HSE06 + spin-orbit coupling gives electrons as charge carriers in C6H15NO8 (P21) (remark: The electrons are so heavy that they may hop rather than move in bands, which the calculation assumes) a thermopower at 900 K for a doping level of 1e+18 cm⁻³ of -762 μV K⁻¹, a thermopower at 900 K for a doping level of 1e+19 cm⁻³ of -563 μV K⁻¹, a thermopower at 900 K for a doping level of 1e+20 cm⁻³ of -364 μV K⁻¹ and a thermopower at 900 K for a doping level of 1e+21 cm⁻³ of -157 μV K⁻¹.